Calculated properties

compound & method & result \\
\hline
Ga$_7$Te$_{10}$(01$\bar{1}$2) with a SmRh(110) overlayer & r2SCAN+rVV10 & shortest nearest-neighbour distance across the interface 2.40 angstrom; potential step due to the interface dipole -1.34 eV \\
MgCN$_2$(01$\bar{1}$2) with a Ni$_3$B(001) overlayer & r2SCAN+rVV10 & shortest nearest-neighbour distance across the interface 2.00 angstrom; potential step due to the interface dipole 1.62 eV \\
Fm-3m TiC(100) on P-3m1 HfS2(0001) & r2SCAN+rVV10 & shortest nearest-neighbour distance across the interface 2.81 angstrom; potential step due to the interface dipole -0.59 eV \\
P-3m1 NiTe2(0001) on P-1 HfZrO4(101) [baddeleyite (-101)] & r2SCAN+rVV10 & shortest nearest-neighbour distance across the interface 2.23 angstrom; potential step due to the interface dipole -0.07 eV \\
P-62m TaN(11-20) on Pnnm PtO2(110) & r2SCAN+rVV10 & shortest nearest-neighbour distance across the interface 1.97 angstrom \\
CaGeN$_2$(001) with a Zr$_3$O(10$\bar{1}$1) overlayer & r2SCAN+rVV10 & shortest nearest-neighbour distance across the interface 1.99 angstrom; potential step due to the interface dipole 0.77 eV \\
I4/mmm TiAl3(101) on Pnma P2O5(100) & r2SCAN+rVV10 & shortest nearest-neighbour distance across the interface 2.10 angstrom; potential step due to the interface dipole 0.67 eV \\
ZnCO$_3$(10$\bar{1}$4) with a Cr$_2$AlC(0001) overlayer & r2SCAN+rVV10 & shortest nearest-neighbour distance across the interface 2.00 angstrom; potential step due to the interface dipole -0.33 eV \\